Computed values

According to r2SCAN+U+rVV10, CoCl2·6H2O (space group C2/m) has an occupation n_3d per Co atom of 7.2, an occupied Co 3d band center relative to the valence band maximum of -2.06 eV, an occupation n_2p per O atom of 5.0, an occupied O 2p band center relative to the valence band maximum of -4.54 eV, an occupation n_1s per H atom of 0.4 and an occupied H 1s band center relative to the valence band maximum of -7.33 eV.
According to r2SCAN+U, LiCrF4 (space group P2_1/c, #14) has an occupation n_3d per Cr atom of 3.9, an occupied Cr 3d band center relative to the valence band maximum of -2.15 eV, an occupation n_2p per F atom of 5.7 and an occupied F 2p band center relative to the valence band maximum of -3.67 eV.
At the r2SCAN+U level, Ti3V5O16 (space group Cm) shows an occupation n_3d per Ti atom of 1.9, an occupied Ti 3d band center relative to the valence band maximum of -4.60 eV, an occupation n_3d per V atom of 2.9, an occupied V 3d band center relative to the valence band maximum of -3.65 eV, an occupation n_2p per O atom of 4.8 and an occupied O 2p band center relative to the valence band maximum of -3.87 eV.
At the DFT-r2SCAN level, LiPSeS2 (space group C2/m) shows an occupation n_3p per P atom of 2.9, an occupation n_4p per Se atom of 4.2, an occupied Se 4p band center relative to the valence band maximum of -2.82 eV, an occupation n_3p per S atom of 4.7 and an occupied S 3p band center relative to the valence band maximum of -2.25 eV.
At the DFT-r2SCAN level, Ra4La2RuSbO12 (space group R-3m, #166) shows an occupation n_5d per La atom of 1.4, an occupied La 5d band center relative to the valence band maximum of -3.02 eV, an occupation n_4f per La atom of 0.3, an occupied La 4f band center relative to the valence band maximum of -1.90 eV, an occupation n_4d per Ru atom of 5.5 and an occupied Ru 4d band center relative to the valence band maximum of -3.87 eV.
At the r2SCAN+rVV10 level, LaHoPdTe3 (space group P21/m) shows an occupation n_5d per La atom of 2.0, an occupation n_4f per La atom of 0.2, a centre of gravity of the occupied La 4f states with respect to the Fermi energy of -2.01 eV, an occupation n_5d per Ho atom of 2.0, an occupation n_4d per Pd atom of 9.4 and a centre of gravity of the occupied Pd 4d states with respect to the Fermi energy of -2.46 eV.
According to r2SCAN+rVV10, TlCdAsCl6 (space group P312) has an occupation n_6s per Tl atom of 2.0, an occupied Tl 6s band center relative to the valence band maximum of -3.17 eV, an occupation n_6p per Tl atom of 0.7, an occupation n_4d per Cd atom of 10, an occupied Cd 4d band center relative to the valence band maximum of -7.45 eV and an occupation n_4s per As atom of 2.0.
According to DFT-r2SCAN, Ti3MnCo2 (space group P4/mmm) has an occupation n_3d per Ti atom of 2.9, a centre of gravity of the occupied Ti 3d states with respect to the Fermi energy of -2.11 eV, an occupation n_3d per Mn atom of 6.0, a centre of gravity of the occupied Mn 3d states with respect to the Fermi energy of -1.39 eV, an occupation n_3d per Co atom of 7.8 and a centre of gravity of the occupied Co 3d states with respect to the Fermi energy of -2.43 eV.
According to r2SCAN+U+rVV10, CoVBr6 (space group C2/m, #12) has an occupation n_3d per Co atom of 7.3, an occupied Co 3d band center relative to the valence band maximum of -3.45 eV, an occupation n_3d per V atom of 3.5, an occupied V 3d band center relative to the valence band maximum of -2.39 eV, an occupation n_4p per Br atom of 5.3 and an occupied Br 4p band center relative to the valence band maximum of -1.96 eV.
At the DFT-r2SCAN level, Sm3WO6(BO3) (space group P6_3, #173) shows an occupation n_2p per O atom of 4.9 and an occupied O 2p band center relative to the valence band maximum of -2.03 eV.
At the DFT-r2SCAN level, Nb4GaAl (space group P4/mcc, #124) shows an occupation n_3p per Al atom of 2.3 and a centre of gravity of the occupied Al 3p states with respect to the Fermi energy of -2.71 eV.
According to DFT-r2SCAN, kovdorskite (Mg2(PO4)(OH)·3H2O) has an occupation n_1s per H atom of 0.3, an occupied H 1s band center relative to the valence band maximum of -6.47 eV, an occupation n_3p per P atom of 1.0, an occupied P 3p band center relative to the valence band maximum of -4.49 eV, an occupation n_2p per O atom of 5.1 and an occupied O 2p band center relative to the valence band maximum of -2.79 eV.
According to DFT-r2SCAN, Ra6EuCl2F12 (space group P-6, #174) has an occupation n_2p per F atom of 5.6 and an occupied F 2p band center relative to the valence band maximum of -6.74 eV.
According to r2SCAN+rVV10, Cs2Y2PuS6 (space group C2/m, #12) has an occupation n_5p per Cs atom of 6.0, an occupied Cs 5p band center relative to the valence band maximum of -8.00 eV, an occupation n_4d per Y atom of 1.7, an occupation n_6d per Pu atom of 2.4, an occupation n_5f per Pu atom of 5.0 and an occupied Pu 5f band center relative to the valence band maximum of -1.17 eV.
According to r2SCAN+rVV10, RaThSb2 (space group R-3m, #166) has an occupation n_6d per Th atom of 2.5, an occupation n_5f per Th atom of 0.5, an occupied Th 5f band center relative to the valence band maximum of -0.85 eV, an occupation n_5s per Sb atom of 1.6, an occupied Sb 5s band center relative to the valence band maximum of -8.20 eV and an occupation n_5p per Sb atom of 4.2.
According to DFT-r2SCAN, YPt2In3 (space group P6/mmm, #191) has an occupation n_4d per Y atom of 1.9, a centre of gravity of the occupied Y 4d states with respect to the Fermi energy of -2.14 eV, an occupation n_5d per Pt atom of 9.1, a centre of gravity of the occupied Pt 5d states with respect to the Fermi energy of -3.33 eV, an occupation n_5s per In atom of 1.0 and a centre of gravity of the occupied In 5s states with respect to the Fermi energy of -6.79 eV.
At the DFT-r2SCAN level, Y2Ga9Sn (space group P4/mmm) shows an occupation n_5s per Sn atom of 1.5, a centre of gravity of the occupied Sn 5s states with respect to the Fermi energy of -6.37 eV, an occupation n_5p per Sn atom of 2.1 and a centre of gravity of the occupied Sn 5p states with respect to the Fermi energy of -4.31 eV.
According to DFT-r2SCAN, La6Pd5Pt (space group Immm, #71) has an occupation n_5d per La atom of 2.1, a centre of gravity of the occupied La 5d states with respect to the Fermi energy of -2.46 eV, an occupation n_4f per La atom of 0.2, a centre of gravity of the occupied La 4f states with respect to the Fermi energy of -2.30 eV, an occupation n_4d per Pd atom of 9.2 and a centre of gravity of the occupied Pd 4d states with respect to the Fermi energy of -3.28 eV.
At the r2SCAN+rVV10 level, C12H11FeNO5S (space group P-1, #2) shows an occupation n_2p per C atom of 2.6, an occupied C 2p band center relative to the valence band maximum of -5.66 eV, an occupation n_2p per O atom of 4.5, an occupied O 2p band center relative to the valence band maximum of -5.22 eV, an occupation n_3p per S atom of 4.4 and an occupied S 3p band center relative to the valence band maximum of -2.07 eV.
At the r2SCAN+rVV10 level, CsCdSbS3 (space group P21/m) shows an occupation n_5p per Cs atom of 6.0, an occupied Cs 5p band center relative to the valence band maximum of -7.85 eV, an occupation n_4d per Cd atom of 10, an occupied Cd 4d band center relative to the valence band maximum of -7.59 eV, an occupation n_5s per Sb atom of 1.9 and an occupied Sb 5s band center relative to the valence band maximum of -7.70 eV.
At the r2SCAN+U level, Rb2CaNiF6 (space group Fm-3m) shows an occupation n_4p per Rb atom of 6.0, an occupied Rb 4p band center relative to the valence band maximum of -8.02 eV, an occupation n_3d per Ni atom of 8.1, an occupied Ni 3d band center relative to the valence band maximum of -1.34 eV, an occupation n_2p per F atom of 5.8 and an occupied F 2p band center relative to the valence band maximum of -2.31 eV.
At the DFT-r2SCAN level, BaSrSi (space group P4/nmm, #129) shows an occupation n_5p per Ba atom of 6.0, an occupied Ba 5p band center relative to the valence band maximum of -14.27 eV, an occupation n_3p per Si atom of 4.3 and an occupied Si 3p band center relative to the valence band maximum of -0.99 eV.
At the DFT-r2SCAN level, Nb2Co5GaB2 (space group P4/mbm, #127) shows an occupation n_4d per Nb atom of 4.2, a centre of gravity of the occupied Nb 4d states with respect to the Fermi energy of -3.02 eV, an occupation n_3d per Co atom of 7.8, a centre of gravity of the occupied Co 3d states with respect to the Fermi energy of -2.41 eV, an occupation n_4s per Ga atom of 1.1 and a centre of gravity of the occupied Ga 4s states with respect to the Fermi energy of -7.63 eV.
At the DFT-r2SCAN level, TiNbCrIr (space group F-43m, #216) shows an occupation n_5d per Ir atom of 7.8 and a centre of gravity of the occupied Ir 5d states with respect to the Fermi energy of -4.25 eV.